DFT results

## AlNi5Se8 in F-43m, No. 216
DFT-r2SCAN results
Al-site V_zz: 0.00 ×10²¹ V/m²

## FrScCr2O8 in P-3
r2SCAN+U results
Fr-site V_zz: -2.54 ×10²¹ V/m²
η of the EFG at Fr: 0.00
Sc-site V_zz: -0.54 ×10²¹ V/m²
η of the EFG at Sc: 0.00
magnitude of the Sc quadrupole coupling constant: 2.85 MHz
highest-frequency Sc NQR line: 0.611 MHz

## PtBaAs in I4_1md, No. 109
r2SCAN+rVV10 results
Ba-site V_zz: -2.60 ×10²¹ V/m²
η of the EFG at Ba: 0.88
magnitude of the Ba quadrupole coupling constant: 14.8 MHz
highest-frequency Ba NQR line: 8.31 MHz
As-site V_zz: -11.3 ×10²¹ V/m²
η of the EFG at As: 0.32

## Ga2MoZr2 in P4/mbm, No. 127
DFT-r2SCAN results
Zr-site V_zz: 0.89 ×10²¹ V/m²
η of the EFG at Zr: 0.89
magnitude of the Zr quadrupole coupling constant: 3.81 MHz
highest-frequency Zr NQR line: 1.03 MHz
Mo-site V_zz: 9.90 ×10²¹ V/m²
η of the EFG at Mo: 0.00

## PaH2Te in Pmmn, No. 59
DFT-r2SCAN results
H-site V_zz: -0.49 ×10²¹ V/m²
η of the EFG at H: 0.19
magnitude of the H quadrupole coupling constant: 0.034 MHz
highest-frequency H NQR line: 0.027 MHz
Te-site V_zz: 7.81 ×10²¹ V/m²
η of the EFG at Te: 0.22

## KTl2Cl4 in C2/m
r2SCAN+rVV10 results
K-site V_zz: -1.69 ×10²¹ V/m²
η of the EFG at K: 0.16
magnitude of the K quadrupole coupling constant: 2.46 MHz
highest-frequency K NQR line: 1.24 MHz

## Mg3TaPt4 in P4/mmm
DFT-r2SCAN results
Ta-site V_zz: 3.51 ×10²¹ V/m²
η of the EFG at Ta: 0.00
magnitude of the Ta quadrupole coupling constant: 269 MHz
highest-frequency Ta NQR line: 57.7 MHz

## MnK4O4 in P-1, No. 2
r2SCAN+U results
Mn-site V_zz: 4.07 ×10²¹ V/m²
η of the EFG at Mn: 0.64
magnitude of the Mn quadrupole coupling constant: 32.5 MHz
highest-frequency Mn NQR line: 9.12 MHz

## dimolybdenum nitride in R-3m, No. 166
DFT-r2SCAN results
Mo-site V_zz: -1.87 ×10²¹ V/m²
η of the EFG at Mo: 0.00
magnitude of the Mo quadrupole coupling constant: 0.996 MHz
highest-frequency Mo NQR line: 0.299 MHz
N-site V_zz: -0.47 ×10²¹ V/m²
η of the EFG at N: 0.00

## Hf2CuIn in P4/mmm
DFT-r2SCAN results
Hf-site V_zz: 9.76 ×10²¹ V/m²
η of the EFG at Hf: 0.00
magnitude of the Hf quadrupole coupling constant: 795 MHz
highest-frequency Hf NQR line: 170 MHz
Cu-site V_zz: -0.01 ×10²¹ V/m²
In-site V_zz: -10.4 ×10²¹ V/m²

## cobalt(III) phosphate in C222_1, No. 20
r2SCAN+U results
Co-site V_zz: -18.3 ×10²¹ V/m²
η of the EFG at Co: 0.34
magnitude of the Co quadrupole coupling constant: 186 MHz
highest-frequency Co NQR line: 39.4 MHz
P-site V_zz: 0.52 ×10²¹ V/m²
η of the EFG at P: 0.49

## InZn3Pd4Ba2 in P-4m2, No. 115
DFT-r2SCAN results
Ba-site V_zz: 1.40 ×10²¹ V/m²
η of the EFG at Ba: 0.21
magnitude of the Ba quadrupole coupling constant: 8.00 MHz
highest-frequency Ba NQR line: 4.03 MHz
In-site V_zz: -1.46 ×10²¹ V/m²
η of the EFG at In: 0.00

## Ga4Pt5Sr2 in Fmmm, No. 69
DFT-r2SCAN results
Sr-site V_zz: -3.51 ×10²¹ V/m²
η of the EFG at Sr: 0.55
magnitude of the Sr quadrupole coupling constant: 25.9 MHz
highest-frequency Sr NQR line: 4.20 MHz
Ga-site V_zz: -9.12 ×10²¹ V/m²
η of the EFG at Ga: 0.55

## C12H8CuN6O7 in C2/c, No. 15
r2SCAN+rVV10 results
Cu-site V_zz: -10.6 ×10²¹ V/m²
η of the EFG at Cu: 0.33
magnitude of the Cu quadrupole coupling constant: 56.1 MHz
highest-frequency Cu NQR line: 28.6 MHz

## Ga3Ag4MgBa2 in P-4m2, No. 115
DFT-r2SCAN results
Ba-site V_zz: -2.23 ×10²¹ V/m²
η of the EFG at Ba: 0.27
magnitude of the Ba quadrupole coupling constant: 12.7 MHz
highest-frequency Ba NQR line: 6.43 MHz
Mg-site V_zz: 0.90 ×10²¹ V/m²
η of the EFG at Mg: 0.00

## Zn4MgCa in F-43m, No. 216
DFT-r2SCAN results
Ca-site V_zz: 0.00 ×10²¹ V/m²
Mg-site V_zz: 0.00 ×10²¹ V/m²
Zn-site V_zz: -0.66 ×10²¹ V/m²
η of the EFG at Zn: 0.00
magnitude of the Zn quadrupole coupling constant: 1.96 MHz
highest-frequency Zn NQR line: 0.588 MHz

## Na2AgPaS4 in P2/m
DFT-r2SCAN results
Ag-site V_zz: -2.22 ×10²¹ V/m²
η of the EFG at Ag: 0.74
Pa-site V_zz: 26.2 ×10²¹ V/m²
η of the EFG at Pa: 0.96

## SrTl3Rb3Br8 in R-3m, No. 166
r2SCAN+rVV10 results
Rb-site V_zz: -1.75 ×10²¹ V/m²
η of the EFG at Rb: 0.70
magnitude of the Rb quadrupole coupling constant: 5.63 MHz
highest-frequency Rb NQR line: 3.04 MHz
Tl-site V_zz: 3.29 ×10²¹ V/m²
η of the EFG at Tl: 0.63

## Ba2MnPt4Sn3 in P-4m2
DFT-r2SCAN results
Ba-site V_zz: -2.21 ×10²¹ V/m²
magnitude of the Ba quadrupole coupling constant: 12.6 MHz
highest-frequency Ba NQR line: 6.33 MHz
Mn-site V_zz: 4.21 ×10²¹ V/m²
η of the EFG at Mn: 0.00

## YIrCuSi2 in I-4m2
DFT-r2SCAN results
Si-site V_zz: -1.78 ×10²¹ V/m²

## ZnAuCuMg3Y3 in P-6, No. 174
DFT-r2SCAN results
Y-site V_zz: 3.83 ×10²¹ V/m²
η of the EFG at Y: 0.38
Mg-site V_zz: 0.17 ×10²¹ V/m²
η of the EFG at Mg: 0.87
magnitude of the Mg quadrupole coupling constant: 0.811 MHz
highest-frequency Mg NQR line: 0.219 MHz

## NpNa2O4 in Pbam, No. 55
r2SCAN+U results
Na-site V_zz: -0.57 ×10²¹ V/m²
η of the EFG at Na: 0.15
magnitude of the Na quadrupole coupling constant: 1.43 MHz
highest-frequency Na NQR line: 0.715 MHz

## Pt14IrRh in Amm2, No. 38
DFT-r2SCAN results
Rh-site V_zz: -1.38 ×10²¹ V/m²

## Ba2CdZnO2Te2 in P3m1
r2SCAN+rVV10 results
Cd-site V_zz: -10.3 ×10²¹ V/m²
η of the EFG at Cd: 0.00
Zn-site V_zz: -7.55 ×10²¹ V/m²
η of the EFG at Zn: 0.00
magnitude of the Zn quadrupole coupling constant: 22.3 MHz
highest-frequency Zn NQR line: 6.69 MHz